First-principles data

## trigonal CaZnTeSe (space group P3m1, #156)
r²SCAN+rVV10 results
volume: 28.1 Å³/atom

## monoclinic HfNbSe4 (hafnium niobium selenide) (space group P2/m, #10)
r²SCAN+D3(BJ) results
lowest optical phonon at the zone centre (negative if imaginary): 79.58 cm⁻¹

## monoclinic intermetallic Mn2Fe3Al4 (space group C2/m, #12), double counting: fixed, bands: r2scan, kelvin: 600
r²SCAN+DMFT at 600 K with a fixed double counting, paramagnetic results
paramagnet's gap by DMFT: 0.0 eV
paramagnet's largest lasting local moment along one axis by DMFT: 1.27 μB
largest instantaneous local moment along one axis by DMFT: 2.40 μB

## monoclinic SnPO3F (space group P21/c, #14)
GW (G0W0@r²SCAN) results
calculated band gap: 5.90 eV

## hexagonal GaP
r²SCAN results
mean on site force constant (Ga): 171 N/m
mean on site force constant (P): 204 N/m

## hexagonal ordered Ba0.5Sr0.5As (space group P-62m, #189)
r²SCAN+rVV10 results
volume: 33.1 Å³/atom

## orthorhombic CdPd2(PO4)2 (space group Fddd, #70)
r²SCAN results
hole mass (along b): 1.1 m_e
hole mass (along a): 2.9 m_e
hole mass (along c): 16 m_e

## wurtzite BeO (space group P63mc, #186), fluorine–fluorine complex (F_O–F_O)
PBE0 results
remark: F_O–F_O(-3) may not be converged
binding energy (positive if they attract) (F_O(-2) + F_O(-1) → F_O–F_O(-3)): 1.49 eV

## monoclinic CdCo2Br6 (cadmium cobalt bromide) (space group C2/m, #12)
r²SCAN+U+rVV10 results
energy above hull: 74 meV/atom
density: 4.46 g/cm³

## thortveitite-type Zn2V2O7, oxygen vacancy (Vac_O), 2c site (0, 0, 0.5)
HSE results
remark: further charges may be stable; The perfect crystal gains by a distortion that a defect or a carrier set off in another calculation, so it is probably unstable at 0 K, and these numbers are for the undistorted form
transition level above valence band (+2/+1): 3.31 eV
transition level below conduction band (+2/+1): 0.27 eV

## monoclinic CrNbI6 (chromium niobium iodide) (space group Cm, #8)
r²SCAN+U+rVV10 shifted to the HSE06 gap results
refractive index at long wavelengths: 2.83
electronic permittivity: 8.01
refractive index at 589 nm: 2.86
birefringence at long wavelengths: 0.844
birefringence at 589 nm: 0.664
onset of direct absorption at 1 per μm: 0.84 eV

## tetragonal AgAlGeTe4 (space group I-4, #82)
r²SCAN+rVV10 and r²SCAN results
elastic constant (C16): -0.4 GPa

## orthorhombic Fe2CoAl2B2 (iron cobalt aluminum boride) (space group Cmmm, #65)
r²SCAN results
states at the Fermi level per eV per atom of its element (Fe 3d): 0.50
states at the Fermi level per eV per atom of its element (Co 3d): 0.25
states at the Fermi level per eV per atom of its element (Al 3p): 0.10
states at the Fermi level per eV per atom of its element (B 2p): 0.12

## monoclinic Be2Ge2P3Sb (space group C2, #5)
GGA-PBEsol results
shear modulus (Hill average): 56.42 GPa
Young's modulus (Hill average): 136.9 GPa
Poisson's ratio (Hill average): 0.213
longitudinal speed of sound in a polycrystal: 6.112 km/s
transverse speed of sound in a polycrystal: 3.691 km/s

## rhombohedral Rb4LaNp3S8 (rubidium lanthanum neptunium sulfide) (space group R-3m, #166)
r²SCAN+rVV10 results
calculated band gap: 0.66 eV

## cubic intermetallic Na2PdSn (space group F-43m, #216)
r²SCAN results
energy of formation: -0.27 eV/atom

## Ti3BBi (space group P63/mmc)
r²SCAN results
colour CIELAB (L*): 71
colour CIELAB (a*): 8
colour CIELAB (b*): -3
colour CIELAB (C*): 8

## orthorhombic Rb2SnTe2 (rubidium tin telluride) (space group Cmc21, #36)
r²SCAN+rVV10 results
field gradient Vzz (Sn): -15.9 ×10²¹ V/m²
field gradient's asymmetry (Sn): 0.23

## orthorhombic intermetallic Y2In3 (space group Fdd2, #43)
r²SCAN results
elastic constant (C11): 117 GPa
elastic constant (C12): 37.7 GPa
elastic constant (C13): 37.3 GPa
elastic constant (C22): 114 GPa
elastic constant (C23): 44.4 GPa
elastic constant (C33): 111 GPa

## monoclinic intermetallic Ba2Pt2GaSn3 (space group Cm, #8)
r²SCAN results
field gradient Vzz (Ga): 7.85 ×10²¹ V/m²
field gradient's asymmetry (Ga): 0.04
quadrupole coupling size (Ga): 32.5 MHz
highest NQR line (Ga): 16.2 MHz

## rhombohedral intermetallic La2Rh7 (space group R-3m, #166)
r²SCAN results
remark: metallic, and in good metals electrons carry most of the heat
bulk over shear modulus: 2.93
longitudinal sound speed: 4.82 km/s
transverse sound speed: 2.33 km/s
mean sound speed: 2.62 km/s
Debye temperature: 299 K
minimum lattice thermal conductivity: 0.77 W/(m K)

## monoclinic Pd3PtTe4 (palladium platinum telluride) (space group C2/m, #12)
r²SCAN results
density of states within about 0.4 eV of the Fermi level: 0.504 states/eV per atom
shear modulus (Hill average): 18.27 GPa
Young's modulus (Hill average): 51.91 GPa
highest zone-centre vibration of the computed cell: 163.3 cm⁻¹
energy of mixing from PdTe and PtTe in the P63/mmc structure: -8.575 meV/atom
Poisson's ratio (Hill average): 0.420

## Tl2BrF3 (space group C2/m)
r²SCAN+SOC results
valence spin splitting: 0.00 meV
valence spin splitting coefficient α: 0.00 eV Å
conduction spin splitting: 0.00 meV
conduction spin splitting coefficient α: 0.00 eV Å

## rhombohedral Na3SmBr6 (sodium samarium bromide) (space group R-3, #148), zirconium substituting for samarium (Zr_Sm)
r²SCAN+rVV10 with HSE06 band edges results
remark: 4f levels left out
transition level above valence band (+1/0): 3.31 eV
transition level below conduction band (+1/0): 2.28 eV
transition level above valence band (0/-1): 4.77 eV
transition level below conduction band (0/-1): 0.82 eV